{"formula": "rhombohedral CaGeN2", "sg": "R-3m", "xc": "PBEsol", "remark": "doubtful: the cell is unstable against strain in DFT", "elastic constant C11 [GPa]": 89.09, "elastic constant C12 [GPa]": 33.25, "elastic constant C13 [GPa]": 46.37, "elastic constant C33 [GPa]": 218.3, "elastic constant C44 [GPa]": -8.62}
{"formula": "YB6", "sg": "Pm-3m", "case": "+3% biaxial strain in the (001) plane", "xc": "PBEsol", "computed band gap [eV]": 0.00}
{"formula": "trigonal iridium aluminum silicide (IrAl2Si)", "sg": "P-3m1", "xc": "r²SCAN", "net magnetic moment [μB per atom]": 0.00}
{"formula": "tetragonal CNTaTi", "sg": "P4/mmm", "xc": "r²SCAN", "lowest optical phonon at the zone centre (negative if imaginary) [cm⁻¹]": 215.4}